With r2SCAN, we obtain for O3SrZn2 (space group Immm, orthorhombic) (for T = 300 K) an a-axis lattice thermal conductivity of 4.5 W/m·K, a b-axis lattice thermal conductivity of 5.0 W/m·K and a lattice thermal conductivity along [001] of 4.1 W/m·K.
Calculations on Y3NiCu3 (space group C2/m) with r2SCAN yield a D(EF) of 0.60 per eV per atom.
Calculations on Bi2Rb2SSc2 (space group I4/mmm, tetragonal) with r2SCAN+rVV10 yield a 11 component of the elastic stiffness tensor in Voigt notation of 93.3 GPa, a 12 component of the elastic stiffness tensor in Voigt notation of 21.5 GPa, a 13 component of the elastic stiffness tensor in Voigt notation of 8.4 GPa, a 33 component of the elastic stiffness tensor in Voigt notation of 40.5 GPa, a 44 component of the elastic stiffness tensor in Voigt notation of 7.4 GPa and a 66 component of the elastic stiffness tensor in Voigt notation of 34.1 GPa.
Calculations on ordered MnNi2Ga0.5Al0.5 (space group P4/mmm, tetragonal) with r2SCAN yield a mass per unit volume of 7.64 g/cm^3.
With r2SCAN, we obtain for CoLaSn (space group C2/m, monoclinic) a shortest La–Co bond length of 2.39 Å and a shortest Co–Sn bond length of 2.60 Å.
Calculations on Mg2Rh4In2B (space group I4/mmm) with r2SCAN yield a 11 component of the elastic stiffness tensor in Voigt notation of 262 GPa, a 12 component of the elastic stiffness tensor in Voigt notation of 63.7 GPa, a 13 component of the elastic stiffness tensor in Voigt notation of 104 GPa, a 33 component of the elastic stiffness tensor in Voigt notation of 213 GPa, a 44 component of the elastic stiffness tensor in Voigt notation of 39.4 GPa and a 66 component of the elastic stiffness tensor in Voigt notation of 69.9 GPa.
Calculations on KLi2Np3S8 (space group R3m, rhombohedral) with r2SCAN+rVV10 shifted to the HSE06 gap yield a n⊥c (λ = 589 nm) of 2.69 and a refractive index along the c axis at 589 nm of 2.41.
Calculations on InNi3Zn2 (space group P4/mmm, tetragonal) with r2SCAN yield a ΔEf of -0.2 eV atom⁻¹.